With r²SCAN+U, we obtain for AgNiIrF6 (space group P-31c) an rms thermal displacement of F atoms parallel to c at 298 K of 0.151 Å and a √⟨u_⊥c²⟩ of F at 298 K of 0.126 Å.
Calculations on Na<sub>3</sub>BiMg<sub>2</sub>O<sub>6</sub> (space group C2/m) with r2SCAN meta-GGA yield an RMS atomic displacement (Na, a axis, 298 K) of 0.098 Å, a square root of the b-axis mean-square displacement of Na at 298 K of 0.097 Å, an rms thermal displacement of Na atoms parallel to c at 298 K of 0.089 Å, an RMS atomic displacement (Bi, a axis, 298 K) of 0.054 Å, a square root of the b-axis mean-square displacement of Bi at 298 K of 0.053 Å and an rms thermal displacement of Bi atoms parallel to c at 298 K of 0.061 Å.
With r2SCAN meta-GGA, we obtain for CaGa<sub>2</sub>S<sub>4</sub> (space group Cccm) an RMS atomic displacement (S, a axis, 298 K) of 0.093 Å, a square root of the b-axis mean-square displacement of S at 298 K of 0.104 Å and an rms thermal displacement of S atoms parallel to c at 298 K of 0.101 Å.
Calculations on Ba<sub>2</sub>LaCu<sub>5</sub>S<sub>6</sub> (space group C2/m) with r2SCAN meta-GGA yield an RMS atomic displacement (Ba, a axis, 298 K) of 0.102 Å, a square root of the b-axis mean-square displacement of Ba at 298 K of 0.087 Å, an rms thermal displacement of Ba atoms parallel to c at 298 K of 0.118 Å, an RMS atomic displacement (La, a axis, 298 K) of 0.092 Å, a square root of the b-axis mean-square displacement of La at 298 K of 0.076 Å and an rms thermal displacement of La atoms parallel to c at 298 K of 0.083 Å.
Calculations on CsI<sub>3</sub> (space group Pnma) with r²SCAN+rVV10 yield an RMS atomic displacement (Cs, a axis, 298 K) of 0.218 Å, a square root of the b-axis mean-square displacement of Cs at 298 K of 0.195 Å, an rms thermal displacement of Cs atoms parallel to c at 298 K of 0.234 Å, an RMS atomic displacement (I, a axis, 298 K) of 0.205 Å, a square root of the b-axis mean-square displacement of I at 298 K of 0.201 Å and an rms thermal displacement of I atoms parallel to c at 298 K of 0.210 Å.
With r2SCAN meta-GGA, we obtain for GdCuO<sub>3</sub> (space group Pnma) an RMS atomic displacement (Gd, a axis, 298 K) of 0.071 Å, a square root of the b-axis mean-square displacement of Gd at 298 K of 0.064 Å, an rms thermal displacement of Gd atoms parallel to c at 298 K of 0.070 Å, an RMS atomic displacement (Cu, a axis, 298 K) of 0.083 Å, a square root of the b-axis mean-square displacement of Cu at 298 K of 0.060 Å and an rms thermal displacement of Cu atoms parallel to c at 298 K of 0.064 Å.
Calculations on CaAlSiO4(OH) (space group P212121) with r2SCAN meta-GGA yield an RMS atomic displacement (Ca, a axis, 298 K) of 0.078 Å, a square root of the b-axis mean-square displacement of Ca at 298 K of 0.073 Å, an rms thermal displacement of Ca atoms parallel to c at 298 K of 0.062 Å, an RMS atomic displacement (Al, a axis, 298 K) of 0.057 Å, a square root of the b-axis mean-square displacement of Al at 298 K of 0.068 Å and an rms thermal displacement of Al atoms parallel to c at 298 K of 0.061 Å.
Calculations on SrMgNi(PO<sub>4</sub>)<sub>2</sub> (space group P-1) with r²SCAN+U yield an RMS atomic displacement (Ni, a axis, 298 K) of 0.074 Å, a square root of the b-axis mean-square displacement of Ni at 298 K of 0.079 Å, an rms thermal displacement of Ni atoms parallel to c at 298 K of 0.074 Å, an RMS atomic displacement (P, a axis, 298 K) of 0.064 Å, a square root of the b-axis mean-square displacement of P at 298 K of 0.078 Å and an rms thermal displacement of P atoms parallel to c at 298 K of 0.072 Å.
Calculations on BaGe2 (space group Pnma) with r2SCAN meta-GGA yield an RMS atomic displacement (Ba, a axis, 298 K) of 0.122 Å, a square root of the b-axis mean-square displacement of Ba at 298 K of 0.115 Å, an rms thermal displacement of Ba atoms parallel to c at 298 K of 0.116 Å, an RMS atomic displacement (Ge, a axis, 298 K) of 0.125 Å, a square root of the b-axis mean-square displacement of Ge at 298 K of 0.124 Å and an rms thermal displacement of Ge atoms parallel to c at 298 K of 0.121 Å.
With r²SCAN+U, we obtain for denningite-type MnTe<sub>2</sub>O<sub>5</sub> an rms thermal displacement of Mn atoms parallel to c at 298 K of 0.078 Å, a √⟨u_⊥c²⟩ of Mn at 298 K of 0.168 Å, an rms thermal displacement of Te atoms parallel to c at 298 K of 0.087 Å, a √⟨u_⊥c²⟩ of Te at 298 K of 0.095 Å, an rms thermal displacement of O atoms parallel to c at 298 K of 0.094 Å and a √⟨u_⊥c²⟩ of O at 298 K of 0.119 Å.
Calculations on GdFeO3 (space group Pnma) with r²SCAN+U yield an RMS atomic displacement (O, a axis, 298 K) of 0.075 Å, a square root of the b-axis mean-square displacement of O at 298 K of 0.078 Å and an rms thermal displacement of O atoms parallel to c at 298 K of 0.076 Å.
Calculations on Sr<sub>3</sub>Fe<sub>2</sub>O<sub>5</sub>Br<sub>2</sub> (space group I4/mmm) with r²SCAN+U+rVV10 yield an rms thermal displacement of Sr atoms parallel to c at 298 K of 0.106 Å, a √⟨u_⊥c²⟩ of Sr at 298 K of 0.086 Å, an rms thermal displacement of Fe atoms parallel to c at 298 K of 0.077 Å, a √⟨u_⊥c²⟩ of Fe at 298 K of 0.068 Å, an rms thermal displacement of O atoms parallel to c at 298 K of 0.111 Å and a √⟨u_⊥c²⟩ of O at 298 K of 0.091 Å.
With r2SCAN meta-GGA, we obtain for KLiS (space group P4/nmm) an rms thermal displacement of K atoms parallel to c at 298 K of 0.137 Å, a √⟨u_⊥c²⟩ of K at 298 K of 0.130 Å, an rms thermal displacement of Li atoms parallel to c at 298 K of 0.133 Å, a √⟨u_⊥c²⟩ of Li at 298 K of 0.130 Å, an rms thermal displacement of S atoms parallel to c at 298 K of 0.116 Å and a √⟨u_⊥c²⟩ of S at 298 K of 0.103 Å.
With r2SCAN meta-GGA, we obtain for LaRh<sub>3</sub>B<sub>2</sub> (space group P6/mmm) an rms thermal displacement of La atoms parallel to c at 298 K of 0.072 Å, a √⟨u_⊥c²⟩ of La at 298 K of 0.092 Å, an rms thermal displacement of Rh atoms parallel to c at 298 K of 0.097 Å, a √⟨u_⊥c²⟩ of Rh at 298 K of 0.062 Å, an rms thermal displacement of B atoms parallel to c at 298 K of 0.079 Å and a √⟨u_⊥c²⟩ of B at 298 K of 0.088 Å.
With r2SCAN meta-GGA, we obtain for ZnP<sub>2</sub>S<sub>6</sub> (space group C2/c) an RMS atomic displacement (S, a axis, 298 K) of 0.112 Å, a square root of the b-axis mean-square displacement of S at 298 K of 0.122 Å and an rms thermal displacement of S atoms parallel to c at 298 K of 0.120 Å.
With r²SCAN+U, we obtain for Sr2HfMoO6 (space group P21/c) an RMS atomic displacement (Sr, a axis, 298 K) of 0.082 Å, a square root of the b-axis mean-square displacement of Sr at 298 K of 0.088 Å, an rms thermal displacement of Sr atoms parallel to c at 298 K of 0.083 Å, an RMS atomic displacement (Hf, a axis, 298 K) of 0.055 Å, a square root of the b-axis mean-square displacement of Hf at 298 K of 0.054 Å and an rms thermal displacement of Hf atoms parallel to c at 298 K of 0.054 Å.
Calculations on PtSnSe<sub>4</sub> (space group C2/m) with r²SCAN+rVV10 yield an RMS atomic displacement (Se, a axis, 298 K) of 0.096 Å, a square root of the b-axis mean-square displacement of Se at 298 K of 0.086 Å and an rms thermal displacement of Se atoms parallel to c at 298 K of 0.087 Å.